Computed values

monoclinic BaCuO3Sr (C2/m) was studied in r2SCAN meta-GGA, where its rms displacement at 298 K (Cu, a) equals 0.068 Å, its rms displacement at 298 K (Cu, b) equals 0.068 Å, its rms displacement at 298 K (Cu, c) equals 0.084 Å, its rms displacement at 298 K (O, a) equals 0.081 Å, its rms displacement at 298 K (O, b) equals 0.085 Å and its rms displacement at 298 K (O, c) equals 0.103 Å.
trigonal BaOSeZn (P3m1) was studied in r2SCAN meta-GGA, where its rms displacement at 298 K (Ba, c) equals 0.140 Å, its rms displacement at 298 K (Ba, perpendicular to c) equals 0.103 Å, its rms displacement at 298 K (Zn, c) equals 0.105 Å, its rms displacement at 298 K (Zn, perpendicular to c) equals 0.125 Å, its rms displacement at 298 K (O, c) equals 0.107 Å and its rms displacement at 298 K (O, perpendicular to c) equals 0.121 Å.
Within r2SCAN meta-GGA, rhombohedral Mg2PSe (R3m) is found to have a rms displacement at 298 K (Mg, c) of 0.106 Å, a rms displacement at 298 K (Mg, perpendicular to c) of 0.107 Å, a rms displacement at 298 K (P, c) of 0.093 Å, a rms displacement at 298 K (P, perpendicular to c) of 0.094 Å, a rms displacement at 298 K (Se, c) of 0.091 Å and a rms displacement at 298 K (Se, perpendicular to c) of 0.097 Å.
Ba2Si5N8 (Pmn21) was studied in r2SCAN meta-GGA, where its rms displacement at 298 K (Ba, a) equals 0.072 Å, its rms displacement at 298 K (Ba, b) equals 0.073 Å, its rms displacement at 298 K (Ba, c) equals 0.076 Å, its rms displacement at 298 K (Si, a) equals 0.052 Å, its rms displacement at 298 K (Si, b) equals 0.053 Å and its rms displacement at 298 K (Si, c) equals 0.053 Å.
Within r²SCAN+rVV10, Tl3PS4 (Pnma) is found to have a rms displacement at 298 K (S, a) of 0.146 Å, a rms displacement at 298 K (S, b) of 0.176 Å and a rms displacement at 298 K (S, c) of 0.154 Å.
monoclinic molybdenum oxytrichloride (MoOCl3) (P2_1/c) was studied in r²SCAN+U+rVV10, where its rms displacement at 298 K (Cl, a) equals 0.165 Å, its rms displacement at 298 K (Cl, b) equals 0.167 Å and its rms displacement at 298 K (Cl, c) equals 0.153 Å.
monoclinic K3PaPb2S6 (C2/m) was studied in r²SCAN+rVV10, where its rms displacement at 298 K (Pa, a) equals 0.083 Å, its rms displacement at 298 K (Pa, b) equals 0.082 Å, its rms displacement at 298 K (Pa, c) equals 0.092 Å, its rms displacement at 298 K (S, a) equals 0.110 Å, its rms displacement at 298 K (S, b) equals 0.110 Å and its rms displacement at 298 K (S, c) equals 0.108 Å.
orthorhombic Li3N4Sr2Ta (Pnnm) was studied in r2SCAN meta-GGA, where its rms displacement at 298 K (Ta, a) equals 0.059 Å, its rms displacement at 298 K (Ta, b) equals 0.061 Å, its rms displacement at 298 K (Ta, c) equals 0.061 Å, its rms displacement at 298 K (N, a) equals 0.082 Å, its rms displacement at 298 K (N, b) equals 0.092 Å and its rms displacement at 298 K (N, c) equals 0.092 Å.
monoclinic Na2O7Sb4 (C2/c) was studied in r2SCAN meta-GGA, where its rms displacement at 298 K (Na, a) equals 0.174 Å, its rms displacement at 298 K (Na, b) equals 0.153 Å, its rms displacement at 298 K (Na, c) equals 0.117 Å, its rms displacement at 298 K (Sb, a) equals 0.118 Å, its rms displacement at 298 K (Sb, b) equals 0.113 Å and its rms displacement at 298 K (Sb, c) equals 0.107 Å.
Within r2SCAN meta-GGA, monoclinic MgO10P2Ti2 (P2_1/c) is found to have a rms displacement at 298 K (P, a) of 0.061 Å, a rms displacement at 298 K (P, b) of 0.060 Å, a rms displacement at 298 K (P, c) of 0.067 Å, a rms displacement at 298 K (O, a) of 0.090 Å, a rms displacement at 298 K (O, b) of 0.083 Å and a rms displacement at 298 K (O, c) of 0.090 Å.
Within r2SCAN meta-GGA, monoclinic gallium antimonate (GaSbO4) (P2_1/c) is found to have a rms displacement at 298 K (O, a) of 0.070 Å, a rms displacement at 298 K (O, b) of 0.074 Å and a rms displacement at 298 K (O, c) of 0.071 Å.
rhombohedral LaRh3 (R-3m) was studied in r2SCAN meta-GGA, where its rms displacement at 298 K (La, c) equals 0.092 Å, its rms displacement at 298 K (La, perpendicular to c) equals 0.099 Å, its rms displacement at 298 K (Rh, c) equals 0.091 Å and its rms displacement at 298 K (Rh, perpendicular to c) equals 0.100 Å.